DFT results

DFT (r2SCAN) predicts that intermetallic MnPt12Zn3 (P4/mmm, No. 123) has a second-order elastic constant C11 of 308 GPa, a second-order elastic constant C12 of 194 GPa, a second-order elastic constant C13 of 197 GPa, a second-order elastic constant C33 of 305 GPa, a second-order elastic constant C44 of 103 GPa and a second-order elastic constant C66 of 103 GPa.
r2SCAN+rVV10 predicts that C8H14INO2Si (P2_1, No. 4) has a second-order elastic constant C11 of 20.6 GPa, a second-order elastic constant C12 of 2.7 GPa, a second-order elastic constant C13 of 9.5 GPa, a second-order elastic constant C22 of 21.1 GPa, a second-order elastic constant C23 of 7.1 GPa and a second-order elastic constant C33 of 19.1 GPa.
DFT (r2SCAN) predicts that lanthanum gold germanide (La2Au3Ge) (Pmm2, No. 25) has a second-order elastic constant C44 of 36.1 GPa, a second-order elastic constant C55 of 17.3 GPa and a second-order elastic constant C66 of 25.8 GPa.
r2SCAN+U gives double perovskite lanthanum cobalt manganite (P2_1/c, No. 14) a second-order elastic constant C11 of 287 GPa, a second-order elastic constant C12 of 122 GPa, a second-order elastic constant C13 of 134 GPa, a second-order elastic constant C22 of 235 GPa, a second-order elastic constant C23 of 98.8 GPa and a second-order elastic constant C33 of 267 GPa.
DFT (r2SCAN) predicts that LaRuIrSi2 (I-4m2) has a second-order elastic constant C11 of 298 GPa, a second-order elastic constant C12 of 119 GPa, a second-order elastic constant C13 of 79.8 GPa, a second-order elastic constant C33 of 175 GPa, a second-order elastic constant C44 of 99.1 GPa and a second-order elastic constant C66 of 133 GPa.
DFT (r2SCAN) predicts that hafnium chromium aluminum carbide (Hf2Cr4Al3C3) (C2/c, No. 15) has a second-order elastic constant C44 of 130 GPa, a second-order elastic constant C55 of 132 GPa, a second-order elastic constant C66 of 141 GPa, a second-order elastic constant C15 of -2.0 GPa, a second-order elastic constant C25 of -4.9 GPa and a second-order elastic constant C35 of -2.9 GPa.
DFT (r2SCAN) gives CdZnS2 (Pmc21) a second-order elastic constant C44 of 21.4 GPa, a second-order elastic constant C55 of 20.1 GPa and a second-order elastic constant C66 of 21.2 GPa.
r2SCAN+rVV10 predicts that Y4AlTeSe2 (P2/m, No. 10) has a second-order elastic constant C46 of 26.0 GPa.
DFT (r2SCAN) predicts that intermetallic YScZr2 (Amm2, No. 38) has a second-order elastic constant C11 of 146 GPa, a second-order elastic constant C12 of 25.0 GPa, a second-order elastic constant C13 of 36.6 GPa, a second-order elastic constant C22 of 137 GPa, a second-order elastic constant C23 of 28.9 GPa and a second-order elastic constant C33 of 116 GPa.
r2SCAN+rVV10 predicts that strontium bismuth copper telluride (SrBiCuTe3) (P2_1/m, No. 11) has a second-order elastic constant C11 of 48.1 GPa, a second-order elastic constant C12 of 27.6 GPa, a second-order elastic constant C13 of 29.0 GPa, a second-order elastic constant C22 of 83.6 GPa, a second-order elastic constant C23 of 17.6 GPa and a second-order elastic constant C33 of 61.1 GPa.
r2SCAN+rVV10 predicts that C10H13NO6 (P1, No. 1) has a second-order elastic constant C24 of -1.6 GPa, a second-order elastic constant C25 of -0.2 GPa, a second-order elastic constant C26 of 11.5 GPa, a second-order elastic constant C34 of -2.5 GPa, a second-order elastic constant C35 of 2.3 GPa and a second-order elastic constant C36 of 1.5 GPa.
r2SCAN+rVV10 gives CaB2N2H10 (C2) a second-order elastic constant C46 of -0.7 GPa.
r2SCAN+U+rVV10 gives C14H18N2Ni2O14 (P-1) a second-order elastic constant C44 of 26.3 GPa, a second-order elastic constant C55 of 30.5 GPa, a second-order elastic constant C66 of 28.2 GPa, a second-order elastic constant C14 of -21.2 GPa, a second-order elastic constant C15 of -18.7 GPa and a second-order elastic constant C16 of 19.1 GPa.
r2SCAN+rVV10 predicts that AsTeSe4 (C2/m, No. 12) has a second-order elastic constant C46 of 1.6 GPa.
DFT (r2SCAN) predicts that zircon gadolinium vanadate has a second-order elastic constant C11 of 241 GPa, a second-order elastic constant C12 of 45.6 GPa, a second-order elastic constant C13 of 85.7 GPa, a second-order elastic constant C33 of 313 GPa, a second-order elastic constant C44 of 45.9 GPa and a second-order elastic constant C66 of 14.4 GPa.
DFT (r2SCAN) predicts that K2SrVB5O12 (P2_1, No. 4) has a second-order elastic constant C46 of 3.6 GPa.